DFT results

With r2SCAN, we obtain for NdAl3(BO3)4 (space group R32) a root mean square atomic displacement (Nd, ∥ c, 298 K) of 0.072 Å, a r.m.s. amplitude of thermal vibration of Nd transverse to the c-axis at T = 298 K of 0.070 Å, a root mean square atomic displacement (Al, ∥ c, 298 K) of 0.062 Å, a r.m.s. amplitude of thermal vibration of Al transverse to the c-axis at T = 298 K of 0.058 Å, a root mean square atomic displacement (B, ∥ c, 298 K) of 0.071 Å and a r.m.s. amplitude of thermal vibration of B transverse to the c-axis at T = 298 K of 0.060 Å.